DFT results

LuIr2 (Fd-3m, cubic) by DFT (r2SCAN) => cell volume V (Z = 8) 416.6 Å³, volume per atom 17.36 Å³
NbSiC2 (R3m, rhombohedral) by DFT (PBEsol) => cell volume V (hexagonal axes, 12 atoms) 145.5 Å³